## Mg32Se31 in Pm-3m, treated as non-magnetic
r2SCAN+rVV10 results
E_f: -1.43 eV per atom

## AlCu5 in P-62m
r²SCAN results
unscreened Drude ħω_p: 8.05 eV
lowest principal unscreened plasma frequency: 7.63 eV
energy of the lowest plasmon mode: 13.95 eV
localised surface plasmon Q factor (−ε1/ε2) for 633 nm light: 2.1
total solar absorptance of an opaque surface: 22 %
luminous transmittance of a 10 nm thick film: 37 %

## Ra2YPO6 in Fm-3m
r²SCAN results
remark: doubtful
hole effective mass mh* harmonically averaged over directions: 2.272 m_e

## Fm-3m zirconium dodecaboride (100) deposited on P42/nmc zirconia(100), fit 3
r2SCAN+rVV10 with HSE06 band edges results
remark: this method failed a lab check: a barrier's change between two metals on one substrate
Schottky barrier to the conduction band: 1.20 eV
Schottky barrier to the valence band: 4.49 eV

## IrP2 in P21/c, (010) slab, 5.8 Å thick film
rev-vdW-DF2 results
theoretical minimum vertical band gap: 0.781 eV

## O8Si2TaY in I-4m2
PBEsol results
atomic volume: 11.0 Å3/atom

## As2Te2Se in R-3m
r2SCAN+D4 results
net magnetic moment μ: 0.00 μ_B/atom

## N in Immm, at 4.5 GPa
HSE06+D3 results
strong-absorption onset (α = 10 μm⁻¹): 9.377 eV
reflectivity R(λ = 589 nm): 3.890 %
real refractive index (589 nm): 1.491
extinction coefficient k at 589 nm: 0.000
real refractive index (193 nm): 1.606
extinction coefficient k at 193 nm: 0.000
experiment: N2 (solid) at ambient pressure: refractive index = 1.22 (at 488 nm, 60 K)

## normal spinel Mg2SnO4 in Fd-3m
r²SCAN results
net magnetic moment μ: 0.00 μ_B/atom

## BaNiO2 in Cmcm
r2SCAN+U results
principal EFG component Vzz at the Ba site: -16.6 ×10²¹ V/m²
η of the EFG at Ba: 0.57
unsigned quadrupole coupling constant (QCC) of Ba: 94.5 MHz
highest ν_NQR(Ba): 49.7 MHz
principal EFG component Vzz at the Ni site: -19.1 ×10²¹ V/m²
η of the EFG at Ni: 0.15

## FLaMgO4Si in C2/c
r²SCAN results
atomic volume: 12.2 Å3/atom

## P3Sn4 in R-3m
r²SCAN results
one-dimensional r.m.s. amplitude of vibration of tin atoms at 298 K: 0.099 Å
one-dimensional r.m.s. amplitude of vibration of phosphorus atoms at 298 K: 0.092 Å

## O2SScY in P21/m
r²SCAN results
G: 43.2 GPa
Young's modulus of elasticity: 110 GPa
Poisson's coefficient ν: 0.28
ρ: 3.95 g/cm³
incompressibility K: 65.4 GPa
universal anisotropy: 2.6

## low-temperature monoclinic BaBiO3 in P21/c, oxygen vacancy (VO), Wyckoff 4e, x = 0.21, y = 0.73, z = 0.46
DD-RSH-CAM results
remark: further charges may be stable
ε(+2/0) − Ev: 0.41 eV
Ec − ε(+2/0): 0.47 eV

## HfFe4Ag in F-43m
r²SCAN results
atomic volume: 14.1 Å3/atom

## B2C2Ca in I4/mcm
r2SCAN+SOC results
remark: The undoped crystal's own electrons and holes change the coefficient by 10 μV/K or more up to 10¹⁸ per cm³ at 600 K and up to 10¹⁹ at 900 K, and the second set's often at heavier doping and lower temperature too. Those values hang on the gap, and on giving electrons and holes the same relaxation time. r2SCAN usually makes a gap too narrow. HSE06 gives these bands a gap of 0.98 eV
intrinsic S at 600 K: 38 μV/K
intrinsic S at 900 K: 6 μV/K